- Ga2AlBP4 [R3m]: GGA-PBEsol (remark: doubtful) relative permittivity εr (electronic contribution, averaged over directions) 10.18, zero-frequency electronic refractive index (directional average) 3.191
- ordered CsCaSb0.5As0.5 [P4mm]: r²SCAN relative permittivity εr (electronic contribution, averaged over directions) 5.515, zero-frequency electronic refractive index (directional average) 2.348
- La2B2O4SeS [Cm]: r2SCAN+D3(BJ) relative permittivity εr (electronic contribution, averaged over directions) 3.646, zero-frequency electronic refractive index (directional average) 1.909
- Ga2Al3P3As2 [R3m], +0.5% biaxial strain in the (0001) plane: GGA-PBEsol (remark: doubtful) relative permittivity εr (electronic contribution, averaged over directions) 9.970, zero-frequency electronic refractive index (directional average) 3.158
- Hf3Si4C7 [R3m], on the lattice of Ti3Si4C7: GGA-PBEsol (remark: doubtful) relative permittivity εr (electronic contribution, averaged over directions) 13.65, zero-frequency electronic refractive index (directional average) 3.695
- Cd2SnSe2S2 [Fmm2]: GGA-PBEsol (remark: doubtful) relative permittivity εr (electronic contribution, averaged over directions) 6.923, zero-frequency electronic refractive index (directional average) 2.631
- Ca3SrNb2O9 [P-3m1]: r2SCAN+D3(BJ) relative permittivity εr (electronic contribution, averaged over directions) 3.708, zero-frequency electronic refractive index (directional average) 1.925, signed birefringence (nε − nω) -0.155